Computed values

According to r2SCAN meta-GGA, Hf2MoGa5 (space group I4/mmm) has a ħω_p (intraband, unscreened) of 5.07 eV, a minimum unscreened plasma energy over polarizations of 4.21 eV, a lowest plasmon excitation energy of 16.49 eV, a −ε′/ε″ (633 nm) of 0.10, a percentage of solar radiation absorbed by an opaque slab of 38 % and a visible light transmittance of a 10 nm film of 21 %.
According to r2SCAN meta-GGA, SrPd4As2 (space group Cmmm) has a ħω_p (intraband, unscreened) of 4.27 eV, a minimum unscreened plasma energy over polarizations of 4.06 eV, a lowest plasmon excitation energy of 12.44 eV, a −ε′/ε″ (633 nm) of 0.08, a percentage of solar radiation absorbed by an opaque slab of 43 % and a visible light transmittance of a 10 nm film of 36 %.
According to r2SCAN meta-GGA, UCuGa (space group P6$_3$/mmc) has a ħω_p (intraband, unscreened) of 2.66 eV, a lowest plasmon excitation energy of 14.86 eV, a percentage of solar radiation absorbed by an opaque slab of 42 %, a visible light transmittance of a 10 nm film of 18 % and an average interband dielectric loss factor ε″ over the 800–2500 nm band of 42.
At the r2SCAN meta-GGA level, Sr$_2$PtAuGa$_4$ (space group Amm2) shows a ħω_p (intraband, unscreened) of 4.50 eV, a minimum unscreened plasma energy over polarizations of 3.67 eV, a lowest plasmon excitation energy of 12.45 eV, a −ε′/ε″ (633 nm) of 0.44, a percentage of solar radiation absorbed by an opaque slab of 40 % and a visible light transmittance of a 10 nm film of 35 %.
At the r2SCAN meta-GGA level, Y$_2$Cu$_4$AlSi$_3$ (space group P$\bar{4}$m2) shows a ħω_p (intraband, unscreened) of 4.75 eV, a minimum unscreened plasma energy over polarizations of 4.29 eV, a lowest plasmon excitation energy of 15.87 eV, a percentage of solar radiation absorbed by an opaque slab of 45 %, a visible light transmittance of a 10 nm film of 28 % and a bandwidth of hyperbolic dispersion of 0.00 eV.